Computed values

| formula | symmetry | case | functional | remark | result |
|---|---|---|---|---|---|
| CdZr4(PO4)6 | R-3 | - | r2SCAN | - | root mean square atomic displacement (O, ∥ c, 298 K) 0.114 angstrom; √⟨u_⊥c²⟩ of O at 298 K 0.113 angstrom |
| Sn7In2Ba3 | R-3m | 119Sn Mössbauer spectrum | r2SCAN | - | mean isomer shift δ with respect to CaSnO3 or SnO2 2.51 mm/s |
| Pd15MgSb4 | P4/mmm | - | r2SCAN | - | electronic DOS at the Fermi energy 0.41 per eV per atom |
| AlFeSm3S7 | P63 | - | r²SCAN and PBEsol+U | signs depend on the cell's orientation | piezoelectric charge coefficient d14 -1.1 pC/N; piezoelectric charge coefficient d15 3.1 pC/N; piezoelectric charge coefficient d31 6.5 pC/N; piezoelectric charge coefficient d33 -18.6 pC/N |
| Sc3Y5S8 | R-3m | - | r2SCAN | - | K0 101 GPa |
| V4O7F5 | P1 | - | r²SCAN+U | - | per-atom electron population of the occupied V(3d) states 2.8; barycentre of the filled part of the V 3d band referenced to the valence band edge Ev -4.57 eV; per-atom electron population of the occupied O(2p) states 4.6; barycentre of the filled part of the O 2p band referenced to the valence band edge Ev -3.65 eV; per-atom electron population of the occupied F(2p) states 5.6; barycentre of the filled part of the F 2p band referenced to the valence band edge Ev -4.51 eV |
| InNbO4 | P2/c | +1.5% shear strain between [100] and [010] | PBEsol | - | calculated energy gap 3.23 eV |
| InSc3N4 | I4/mmm | -2% uniaxial strain along [001] | PBEsol | - | elastic strain energy 4.784 meV per atom; uniaxial normal stress (compression negative) -6.705 GPa |
| Fr2CdFe(CN)6 | Fm-3m | - | r2SCAN | - | ΔE_hull 0.0 meV per atom; crystallographic density Dx 4.15 g/cc; energy of formation including the spin-orbit interaction -0.181 eV/atom |
| ZnSnP2 | P-4m2 | electrons | r²SCAN+SOC | The undoped crystal's own electrons and holes change the coefficient by 10 μV/K or more up to 10¹⁸ per cm³ at 900 K, and the second set's often at heavier doping and lower temperature too. Those values hang on the gap, and on giving electrons and holes the same relaxation time. r2SCAN usually makes a gap too narrow. HSE06 gives these bands a gap of 1.27 eV | (PF/τ)_max (300 K) 5.3 ×10¹⁰ W/(m K² s); (PF/τ)_max (600 K) 22 ×10¹⁰ W/(m K² s); (PF/τ)_max (900 K) 52 ×10¹⁰ W/(m K² s) |
| RuLaBa2O6 | C2/m | - | r2SCAN | - | ΔE_hull 0.0 meV per atom; cohesion energy 5.79 eV/atom; crystallographic density Dx 6.47 g/cc |
| SnMg2O4 | P4122 | - | r2SCAN | - | F_vib(50 K) 72 meV per atom; F_vib(100 K) 72 meV per atom; F_vib(200 K) 66 meV per atom; F_vib(298 K) 53 meV per atom; F_vib(600 K) -21 meV per atom; F_vib(1000 K) -174 meV per atom |